{"compound": "Pd2PtIn", "space_group": "P4/mmm", "method": "r2SCAN meta-GGA", "K0 [GPa]": 180}
{"compound": "CeNi5Sn", "space_group": "P63/mmc", "method": "r2SCAN meta-GGA", "DOS at the Fermi level (SOC included) [per eV per atom]": 0.74}
{"compound": "Mg15Ag", "space_group": "P-6m2", "method": "r2SCAN meta-GGA", "remark": "metallic, and in good metals electrons carry most of the heat", "B/G ratio": 1.74, "longitudinal sound velocity [km/s]": 5.76, "shear wave velocity [km/s]": 3.29, "mean sound velocity vm [km/s]": 3.65, "Debye temperature (ΘD) [K]": 389, "minimum lattice thermal conductivity [W m⁻¹ K⁻¹]": 0.88}
{"compound": "Pt5ZnTe", "space_group": "P4/mmm", "method": "r2SCAN meta-GGA", "Fermi-level DOS projected onto Pt 5d orbitals (per eV per Pt atom)": 0.21, "Fermi-level DOS projected onto Zn 3d orbitals (per eV per Zn atom)": 0.001, "Fermi-level DOS projected onto Te 5s orbitals (per eV per Te atom)": 0.029, "Fermi-level DOS projected onto Te 5p orbitals (per eV per Te atom)": 0.072}